Computed values

KBe2AlF8 (R-3m) by DFT (r2SCAN) → effective mass of electrons 0.65 m₀
AlB4N5 (I-4), -1.5% uniaxial strain along [001] by TPSS (remark: doubtful) → effective mass of electrons 0.45 m₀
Rb2NiO2 (I4/mmm) by r2SCAN+U → effective mass of electrons 13.00 m₀
MgAl2Se4 (I-42m) by rev-vdW-DF2 → effective mass of electrons 0.18 m₀
CH7P7Se4 (Pc) by DFT (LDA) (remark: doubtful) → effective mass of electrons 1.60 m₀
Ag4Hf2S4TeSe (Cm) by DFT (r2SCAN) (remark: doubtful) → effective mass of electrons 0.42 m₀
K3Tl3H4F2 (C2), keeping the Cs3K3H4F2 lattice by DFT (PBEsol) → effective mass of electrons 0.61 m₀
P2Se (Pm) by r2SCAN+rVV10 → effective mass of electrons 0.63 m₀
Cu2SbPS8 (C2) by HSE06+D3(BJ) (remark: doubtful) → effective mass of electrons 0.79 m₀
Ra2La2Cu2Ti2O11 (P4/mmm) by DFT (r2SCAN) → effective mass of electrons 0.95 m₀
Ca4SbCl5 (Immm) by rMS-RPBEl (remark: doubtful) → effective mass of electrons 0.52 m₀
CsNaSe (P-6m2) by DFT (r2SCAN) → effective mass of electrons 0.29 m₀
LaYBr6 (C2/m) by r2SCAN+rVV10 → effective mass of electrons 1.80 m₀
C4H4TlI3N2 (P-1) by HSE06+D3(BJ) (remark: doubtful) → effective mass of electrons 1.88 m₀
SrHOCl (P6_3mc), under biaxial strain of +0.75% in the (11-20) plane by MS-PBEl → effective mass of electrons 0.44 m₀
CeNF (R-3m) by hybrid DFT (HSE06) (remark: doubtful) → effective mass of electrons 4.66 m₀